Calculated properties

NaUO3 (space group Pnma) by r²SCAN+U -> total spin moment per formula unit 0.00 μB
BaGeSi (space group Pnma) by DFT-r2SCAN -> magnetic moment 0.00 μB/formula unit
fergusonite LaNbO4 (space group C2/c) by DFT-r2SCAN -> net moment 0.00 μB per formula unit
Na2TlBi (space group Fm-3m) by DFT-r2SCAN -> net magnetic moment 0.00 μB/formula unit
chalcopyrite BeSiP2 by r²SCAN+rVV10 -> net moment 0.00 μB/formula unit
RbBePS4 (space group I-4) by r²SCAN+rVV10 -> magnetic moment 0.00 μB per formula unit
TlAgFe2I8 (space group C2/m) by r²SCAN+U+rVV10 -> net magnetic moment 0.00 μB/formula unit
NaAgCuAuS2 (space group Cc) by DFT-r2SCAN -> magnetic moment 0.00 μB/formula unit
Ir2Co2PbGeO12 (space group P31m) by DFT-PBEsol -> net moment per formula unit 0.28 μB
MoCrB4 (space group P6/mmm) by DFT-PBE -> net magnetic moment 0.00 μB per formula unit
CaPdIn4 (space group Cmcm) by DFT-r2SCAN -> total spin moment 0.00 μB/formula unit
NdAgIn3 (space group I4mm) by DFT-PBEsol (remark: another spin order may be lower) -> total spin moment 3.62 μB per formula unit